Ca3Mg4Pd4 (space group Immm)
functional: r2SCAN
hyperbolic window width: 0.00 eV
interband ε2 averaged over 800–2500 nm: 40

Mg3RhPt2 (space group P4/mmm)
functional: r2SCAN
hyperbolic window width: 0.00 eV
interband ε2 averaged over 800–2500 nm: 50

Sr3Pd2Au2Si4 (space group Immm)
functional: r2SCAN
hyperbolic window width: 0.15 eV
interband ε2 averaged over 800–2500 nm: 27

Mg2NiAl3 (space group P63/mmc)
functional: r2SCAN
hyperbolic window width: 0.00 eV
interband ε2 averaged over 800–2500 nm: 45

Cs2Cu2IrO6 (space group R-3m)
functional: r2SCAN+U
hyperbolic window width: 0.90 eV
interband ε2 averaged over 800–2500 nm: 20

Nb5Mo4Al (space group P4/mmm)
functional: r2SCAN
hyperbolic window width: 0.00 eV
interband ε2 averaged over 800–2500 nm: 63

Y7Rh2S2 (space group Imm2)
functional: r2SCAN
hyperbolic window width: 0.00 eV
interband ε2 averaged over 800–2500 nm: 33

LaAu4In5 (space group C2/m)
functional: r2SCAN
hyperbolic window width: 0.00 eV
interband ε2 averaged over 800–2500 nm: 47

Hf8C3N3S2 (space group P-3m1)
functional: r2SCAN
hyperbolic window width: 0.00 eV
interband ε2 averaged over 800–2500 nm: 43

Sr2MgPt3Zn4 (space group P-4m2)
functional: r2SCAN
hyperbolic window width: 0.00 eV
interband ε2 averaged over 800–2500 nm: 43

CrMn5Fe2 (space group I4/mmm)
functional: r2SCAN
hyperbolic window width: 0.00 eV
interband ε2 averaged over 800–2500 nm: 32

Y3CoGe7 (space group Amm2)
functional: r2SCAN
hyperbolic window width: 0.00 eV
interband ε2 averaged over 800–2500 nm: 43

La3Ni6Zn5 (space group Immm)
functional: r2SCAN
hyperbolic window width: 0.00 eV
interband ε2 averaged over 800–2500 nm: 40

SrNiPt2Ga4 (space group R-3m)
functional: r2SCAN
hyperbolic window width: 0.00 eV
interband ε2 averaged over 800–2500 nm: 32

LaCuZn (space group P-62m)
functional: r2SCAN
hyperbolic window width: 0.00 eV
interband ε2 averaged over 800–2500 nm: 48

Zr2CoAg (space group P4/mmm)
functional: r2SCAN
hyperbolic window width: 0.00 eV
interband ε2 averaged over 800–2500 nm: 45

Zr2Ti (space group Cmcm)
functional: r2SCAN
hyperbolic window width: 0.00 eV
interband ε2 averaged over 800–2500 nm: 57

V3Pd4 (space group P6/mmm)
functional: r2SCAN
hyperbolic window width: 0.00 eV
interband ε2 averaged over 800–2500 nm: 47

Sn6As5 (space group C2/m)
functional: r2SCAN+rVV10
hyperbolic window width: 0.00 eV
interband ε2 averaged over 800–2500 nm: 57

La2Pt3Ga4Sn (space group P-4m2)
functional: r2SCAN
hyperbolic window width: 0.00 eV
interband ε2 averaged over 800–2500 nm: 32

Ca2Rh4Sb3As (space group P-4m2)
functional: r2SCAN
hyperbolic window width: 0.00 eV
interband ε2 averaged over 800–2500 nm: 35

TaVP (space group Pnma)
functional: r2SCAN
hyperbolic window width: 0.00 eV
interband ε2 averaged over 800–2500 nm: 45

Sr2AgSi (space group P2_1/m)
functional: r2SCAN
hyperbolic window width: 0.01 eV
interband ε2 averaged over 800–2500 nm: 14

Pd7SnSi2 (space group I4/mmm)
functional: r2SCAN
hyperbolic window width: 0.00 eV
interband ε2 averaged over 800–2500 nm: 30